Calculated properties

[r2SCAN+rVV10] AgMg(110) bonded to LiCl(001) (rock salt type) (remark: this method failed a lab check: a work of adhesion's change between two substrates): ideal work of separation (W_sep) = 0.25 J/m2, work of adhesion (limited to the metal's work of cohesion) = 0.25 J/m2, contact angle = 141 deg
[r2SCAN meta-GGA] Y8Mg (Fmmm): net magnetic moment μ = 0.00 μB per atom
[r2SCAN meta-GGA] CsCl-type GdCd: imaginary part of the interband dielectric function at 3 eV = 10, imaginary part of the interband dielectric function at 5 eV = 5.4
[r2SCAN+rVV10] a-In2O3-Ga2O3-SnO2 (31.9 mol% SnO2 and 20.2 mol% Ga2O3, balance In2O3) (remark: a learned potential made the glass): mean Born charge of Ga = 3.01 e, mean Born charge of In = 3.29 e, mean Born charge of O = -2.11 e, mean Born charge of Sn = 4.02 e
[r2SCAN meta-GGA] monoclinic hafnium dioxide, Ti_Hf–Sr_Hf pair: lowest obtained energy ΔE_min at 4.54 Å defect spacing and charge -2, measured from the closest-pair configuration = 0.39 eV
[time-dependent r2SCAN] olivine-type Mn2SiS4 (Pnma): position of the main maximum of −Im(1/ε) in TD-DFT = 19.8 eV
[r2SCAN+SOC] RbPa2SbS8 (Cm): energy separation of the spin-split valence bands = 4 meV, spin-orbit-induced spin splitting in the conduction band = 76 meV
[SevenNet-l3i5 (machine-learned potential)] Hf2VCN2 (Imm2) (remark: not the ground state): shear modulus (VRH average) = 115.2 GPa, Hill Young's modulus E_H = 297.5 GPa, isotropic Poisson ratio (VRH) = 0.291, polycrystalline longitudinal sound velocity = 5.924 km s⁻¹, polycrystalline transverse sound velocity = 3.214 km s⁻¹, θ_D from elastic constants = 478.4 K
[r2SCAN+rVV10] NaTi3Bi5 (P6/mmm): optical absorption per unit volume of a small spherical particle in water between 400 and 700 nm = 16 μm²/μm³, optical absorption per unit volume of a small spherical particle in water between 700 and 1350 nm = 6.7 μm²/μm³
[HSE06+SOC] Ba3TiSn2O9 (P-3m1), free carriers (electrons): S (300 K, doping 1e+18 cm⁻³) = -367 μV/K, S (300 K, doping 1e+19 cm⁻³) = -180 μV/K, S (300 K, doping 1e+20 cm⁻³) = -54 μV/K, S (300 K, doping 1e+21 cm⁻³) = -59 μV/K
[r2SCAN meta-GGA] indium monochloride (InCl) (P-43m): E_form = -0.93 eV/atom; vs expt.: InCl (α): formation enthalpy -186.19 kJ/mol (298 K)
[r2SCAN meta-GGA] K2EuP4O12 (I-4): 3p-projected electron count per K site in the occupied bands = 6.0, occupied K 3p band center relative to the valence band maximum = -16.29 eV, 5d-projected electron count per Eu site in the occupied bands = 0.8, occupied Eu 5d band center relative to the valence band maximum = -8.27 eV, 4f-projected electron count per Eu site in the occupied bands = 7.0, occupied Eu 4f band center relative to the valence band maximum = -0.06 eV
[r2SCAN meta-GGA] HfSn2 (Cmcm): plasma energy ħω_p = 3.50 eV, root mean square (RMS) electron velocity on the Fermi surface = 5.90 ×10⁵ m/s, ρλ = 25.7 ×10⁻¹⁶ Ω m², minimum unscreened plasma frequency = 2.28 eV, ω_p,max = 4.06 eV, resistivity–mean free path product along the best axis = 19.8 ×10⁻¹⁶ Ω m²
[TASK] Hf2ZrC2N (P-3m1), (10-10) slab, slab thickness = 8.4 Å: electronic density of states near the Fermi level (within about 0.2 eV) = 0.522 states/eV per atom
[r2SCAN meta-GGA] Pd4PtAu7 (P-3m1): resistivity–mean free path product along the worst axis = 14.7 ×10⁻¹⁶ Ω m²
[r2SCAN+rVV10] BaIn2Te4 (P4/nbm): closest In–Te contact distance = 2.82 Å, closest Ba–Te contact distance = 3.62 Å
[r2SCAN+SOC] K2TlCl3 (Immm): volume per atom = 31.8 Å³ per atom
[G0W0+BSE] SrCa3Sn2O8 (Pm): BSE refractive index at 589 nm = 1.984
[r2SCAN+U+rVV10] Sr3Fe2O5Br2 (I4/mmm), at 300 K: third- to second-order force ratio F_3/F_2 in percent at classical thermal displacements = 16, four-phonon percentage of the total scattering rate of heat-carrying phonons = 14, Wigner coherence term as a percentage of total κ_L = 11
[MACE-MPA-0 (machine-learned potential)] 1T-platinum(IV) selenide, neutral Se_Pt, 27-atom simulation cell, Pt-rich chemical potentials (remark: doubtful: it includes the strain energy of another functional's geometry): defect formation energy = 2.47 eV
[rSCAN] Hf2VRu (P4/mmm) (remark: not the ground state): E_form = -0.42 eV/atom
[r2SCAN+SOC] Ba2ZnN2 (I4/mmm), free carriers (electrons) (remark: The undoped crystal's own electrons and holes change the coefficient by 10 μV/K or more up to 10¹⁸ per cm³ at 600 K and up to 10¹⁹ at 900 K, and the second set's often at heavier doping and lower temperature too. Those values hang on the gap, and on giving electrons and holes the same relaxation time. r2SCAN usually makes a gap too narrow. HSE06 gives these bands a gap of 1.21 eV): S (600 K, doping 1e+18 cm⁻³) = -580 μV/K, S (600 K, doping 1e+19 cm⁻³) = -424 μV/K, S (600 K, doping 1e+20 cm⁻³) = -231 μV/K, S (600 K, doping 1e+21 cm⁻³) = -74 μV/K
[r2SCAN meta-GGA] Pt2InGa3 (Pmc21): 4s-projected electron count per Ga site in the occupied bands = 1.1, E_F-referenced center of mass of the occupied Ga 4s partial DOS = -6.74 eV, 4p-projected electron count per Ga site in the occupied bands = 2.0, E_F-referenced center of mass of the occupied Ga 4p partial DOS = -4.48 eV
[HSE06+SOC] Ca2Sb2O2Se3 (C2/m): Seebeck coefficient S of the undoped material at room temperature along the principal axis of lowest conductivity = 234 μV/K, Seebeck coefficient S of the undoped material at 600 K along the principal axis of lowest conductivity = 131 μV/K, Seebeck coefficient S of the undoped material at 900 K along the principal axis of lowest conductivity = 118 μV/K